Calculated properties

TaBi6O12 [R-3, No. 148] by r2SCAN → main component Vzz of the EFG tensor at Bi -23.5 ×10²¹ V/m², Bi-site field-gradient asymmetry parameter 0.58, Bi NQCC (absolute value) 240 MHz, highest nuclear quadrupole resonance frequency of bismuth 38.9 MHz, main component Vzz of the EFG tensor at Ta 1.15 ×10²¹ V/m², Ta-site field-gradient asymmetry parameter 0.00
PdSe6Cl2 [P2_1/c, No. 14] by r2SCAN+rVV10 → main component Vzz of the EFG tensor at Cl 17.5 ×10²¹ V/m², Cl-site field-gradient asymmetry parameter 0.07, Cl NQCC (absolute value) 34.6 MHz, highest nuclear quadrupole resonance frequency of chlorine 17.3 MHz
AuRu(SO4)2 [P-1] by r2SCAN → main component Vzz of the EFG tensor at Ru -16.1 ×10²¹ V/m², Ru-site field-gradient asymmetry parameter 0.58, Ru NQCC (absolute value) 179 MHz, highest nuclear quadrupole resonance frequency of ruthenium 50.7 MHz, main component Vzz of the EFG tensor at S -0.98 ×10²¹ V/m², S-site field-gradient asymmetry parameter 0.47
MoCuBa2O6 [C2, No. 5] by r2SCAN+U → main component Vzz of the EFG tensor at Cu -18.2 ×10²¹ V/m², Cu-site field-gradient asymmetry parameter 0.08, Cu NQCC (absolute value) 96.7 MHz, highest nuclear quadrupole resonance frequency of copper 48.4 MHz
Ca2ZnGe2O7 [P-421m] by r2SCAN → main component Vzz of the EFG tensor at Ca -3.23 ×10²¹ V/m², Ca-site field-gradient asymmetry parameter 0.42, Ca NQCC (absolute value) 3.19 MHz, highest nuclear quadrupole resonance frequency of calcium 0.671 MHz, main component Vzz of the EFG tensor at Zn -0.199 ×10²¹ V/m², Zn-site field-gradient asymmetry parameter 0.00
TcHfBa2O6 [Fm-3m, No. 225] by r2SCAN → main component Vzz of the EFG tensor at O 4.56 ×10²¹ V/m², O-site field-gradient asymmetry parameter 0.05, O NQCC (absolute value) 2.82 MHz, highest nuclear quadrupole resonance frequency of oxygen 0.846 MHz
FeV3(PO4)6 [R3] by r2SCAN+U → main component Vzz of the EFG tensor at Fe 0.66 ×10²¹ V/m², Fe-site field-gradient asymmetry parameter 0.00
Co4Al [I4/m] by r2SCAN → main component Vzz of the EFG tensor at Co 1.74 ×10²¹ V/m², Co-site field-gradient asymmetry parameter 0.95, Co NQCC (absolute value) 17.6 MHz, highest nuclear quadrupole resonance frequency of cobalt 3.41 MHz, main component Vzz of the EFG tensor at Al -0.02 ×10²¹ V/m²
Pb3As2O8 [R-3m, No. 166] by r2SCAN → main component Vzz of the EFG tensor at As -0.035 ×10²¹ V/m², As-site field-gradient asymmetry parameter 0.00, As NQCC (absolute value) 0.265 MHz, highest nuclear quadrupole resonance frequency of arsenic 0.133 MHz
ZnEr2BaO5 [Pnma, No. 62] by r2SCAN → main component Vzz of the EFG tensor at Ba 11.3 ×10²¹ V/m², Ba-site field-gradient asymmetry parameter 0.17, Ba NQCC (absolute value) 64.6 MHz, highest nuclear quadrupole resonance frequency of barium 32.4 MHz, main component Vzz of the EFG tensor at Zn 4.84 ×10²¹ V/m², Zn-site field-gradient asymmetry parameter 0.11
CsNaTiF6 [Pbcm] by r2SCAN → main component Vzz of the EFG tensor at Cs 2.24 ×10²¹ V/m², Cs-site field-gradient asymmetry parameter 0.74, Cs NQCC (absolute value) 0.186 MHz, highest nuclear quadrupole resonance frequency of cesium 0.037 MHz, main component Vzz of the EFG tensor at Na -0.198 ×10²¹ V/m², Na-site field-gradient asymmetry parameter 0.39
V2ScK2RbO8 [P-3m1, No. 164] by r2SCAN → main component Vzz of the EFG tensor at Rb -3.99 ×10²¹ V/m², Rb-site field-gradient asymmetry parameter 0.00, Rb NQCC (absolute value) 12.9 MHz, highest nuclear quadrupole resonance frequency of rubidium 6.43 MHz, main component Vzz of the EFG tensor at K 0.095 ×10²¹ V/m², K-site field-gradient asymmetry parameter 0.00
HgGeS3 [P-1, No. 2] by r2SCAN+rVV10 → main component Vzz of the EFG tensor at Ge 5.32 ×10²¹ V/m², Ge-site field-gradient asymmetry parameter 0.45, Ge NQCC (absolute value) 25.2 MHz, highest nuclear quadrupole resonance frequency of germanium 4.14 MHz
Sn2Co2La [P4/nmm, No. 129] by r2SCAN → main component Vzz of the EFG tensor at La 2.72 ×10²¹ V/m², La-site field-gradient asymmetry parameter 0.50, La NQCC (absolute value) 13.5 MHz, highest nuclear quadrupole resonance frequency of lanthanum 2.83 MHz
AlZnMg [Imma, No. 74] by r2SCAN → main component Vzz of the EFG tensor at Mg 0.43 ×10²¹ V/m², Mg-site field-gradient asymmetry parameter 0.04, Mg NQCC (absolute value) 2.07 MHz, highest nuclear quadrupole resonance frequency of magnesium 0.621 MHz, main component Vzz of the EFG tensor at Zn -1.20 ×10²¹ V/m², Zn-site field-gradient asymmetry parameter 0.43
Ca3Al2(SeO3)6 [R-3c] by r2SCAN → main component Vzz of the EFG tensor at Ca 2.28 ×10²¹ V/m², Ca-site field-gradient asymmetry parameter 0.73, Ca NQCC (absolute value) 2.25 MHz, highest nuclear quadrupole resonance frequency of calcium 0.455 MHz, main component Vzz of the EFG tensor at Se -36.9 ×10²¹ V/m², Se-site field-gradient asymmetry parameter 0.14
TcLaNa2N4 [Pmn2_1, No. 31] by r2SCAN → main component Vzz of the EFG tensor at Na -1.06 ×10²¹ V/m², Na-site field-gradient asymmetry parameter 0.77, Na NQCC (absolute value) 2.66 MHz, highest nuclear quadrupole resonance frequency of sodium 1.46 MHz, main component Vzz of the EFG tensor at La 5.41 ×10²¹ V/m², La-site field-gradient asymmetry parameter 0.70
C14H20Cl2N2Na2O7S2 [C2, No. 5] by r2SCAN+rVV10 → main component Vzz of the EFG tensor at Cl 45.0 ×10²¹ V/m², Cl-site field-gradient asymmetry parameter 0.04, Cl NQCC (absolute value) 88.9 MHz, highest nuclear quadrupole resonance frequency of chlorine 44.4 MHz
AgRh2Mg3Y3 [P-62m, No. 189] by r2SCAN → main component Vzz of the EFG tensor at Rh 6.50 ×10²¹ V/m², Rh-site field-gradient asymmetry parameter 0.00, main component Vzz of the EFG tensor at Ag 4.76 ×10²¹ V/m², Ag-site field-gradient asymmetry parameter 0.00
C26H24CuN6O6 [P-1, No. 2] by r2SCAN+rVV10 → main component Vzz of the EFG tensor at Cu -7.82 ×10²¹ V/m², Cu-site field-gradient asymmetry parameter 0.23, Cu NQCC (absolute value) 41.6 MHz, highest nuclear quadrupole resonance frequency of copper 21.0 MHz
AlGa2CuY [I-4m2, No. 119] by r2SCAN → main component Vzz of the EFG tensor at Y 3.11 ×10²¹ V/m², Y-site field-gradient asymmetry parameter 0.00, main component Vzz of the EFG tensor at Cu -1.65 ×10²¹ V/m², Cu-site field-gradient asymmetry parameter 0.00, Cu NQCC (absolute value) 8.75 MHz, highest nuclear quadrupole resonance frequency of copper 4.38 MHz
Ag2Sr2AsP [P-6m2, No. 187] by r2SCAN → main component Vzz of the EFG tensor at Sr -0.32 ×10²¹ V/m², Sr-site field-gradient asymmetry parameter 0.00, Sr NQCC (absolute value) 2.37 MHz, highest nuclear quadrupole resonance frequency of strontium 0.395 MHz, main component Vzz of the EFG tensor at As -7.36 ×10²¹ V/m², As-site field-gradient asymmetry parameter 0.00
La2YCBi [P4/mmm, No. 123] by r2SCAN+rVV10 → main component Vzz of the EFG tensor at C 0.26 ×10²¹ V/m², C-site field-gradient asymmetry parameter 0.00, main component Vzz of the EFG tensor at Bi -23.5 ×10²¹ V/m², Bi-site field-gradient asymmetry parameter 0.00, Bi NQCC (absolute value) 240 MHz, highest nuclear quadrupole resonance frequency of bismuth 40.0 MHz
Sn2Rh3Ca [P6/mmm, No. 191] by r2SCAN → main component Vzz of the EFG tensor at Sn -16.4 ×10²¹ V/m², Sn-site field-gradient asymmetry parameter 0.00
LaSeF [P-6m2, No. 187] by r2SCAN → main component Vzz of the EFG tensor at F -4.98 ×10²¹ V/m², F-site field-gradient asymmetry parameter 0.00
NH4MnAs3S6 [R3] by r2SCAN → main component Vzz of the EFG tensor at N 0.063 ×10²¹ V/m², N-site field-gradient asymmetry parameter 0.01, N NQCC (absolute value) 0.031 MHz, highest nuclear quadrupole resonance frequency of nitrogen 0.024 MHz, main component Vzz of the EFG tensor at Mn 0.93 ×10²¹ V/m², Mn-site field-gradient asymmetry parameter 0.01
ScGdSb [P4/nmm, No. 129] by r2SCAN+rVV10 → main component Vzz of the EFG tensor at Gd -8.88 ×10²¹ V/m², Gd-site field-gradient asymmetry parameter 0.00, Gd NQCC (absolute value) 273 MHz, highest nuclear quadrupole resonance frequency of gadolinium 136 MHz, main component Vzz of the EFG tensor at Sc 0.09 ×10²¹ V/m², Sc-site field-gradient asymmetry parameter 0.43
GaBi [C2/m] by r2SCAN+rVV10 → main component Vzz of the EFG tensor at Ga -2.40 ×10²¹ V/m², Ga-site field-gradient asymmetry parameter 0.02, Ga NQCC (absolute value) 9.94 MHz, highest nuclear quadrupole resonance frequency of gallium 4.97 MHz, main component Vzz of the EFG tensor at Bi 15.4 ×10²¹ V/m², Bi-site field-gradient asymmetry parameter 0.76
C12H15CuN3O5 [P-1, No. 2] by r2SCAN+rVV10 → main component Vzz of the EFG tensor at Cu -17.7 ×10²¹ V/m², Cu-site field-gradient asymmetry parameter 0.05, Cu NQCC (absolute value) 94.0 MHz, highest nuclear quadrupole resonance frequency of copper 47.0 MHz
AuZr2O [Cmcm, No. 63] by r2SCAN → main component Vzz of the EFG tensor at O 1.80 ×10²¹ V/m², O-site field-gradient asymmetry parameter 0.34, O NQCC (absolute value) 1.12 MHz, highest nuclear quadrupole resonance frequency of oxygen 0.328 MHz
NpU3Cs4S12 [Im-3m, No. 229] by r2SCAN+rVV10 → main component Vzz of the EFG tensor at Cs 0.53 ×10²¹ V/m², Cs-site field-gradient asymmetry parameter 0.46, Cs NQCC (absolute value) 0.044 MHz, highest nuclear quadrupole resonance frequency of cesium 0.009 MHz
Al3Mg9La [C2/m, No. 12] by r2SCAN → main component Vzz of the EFG tensor at La -2.76 ×10²¹ V/m², La-site field-gradient asymmetry parameter 0.18, La NQCC (absolute value) 13.8 MHz, highest nuclear quadrupole resonance frequency of lanthanum 2.94 MHz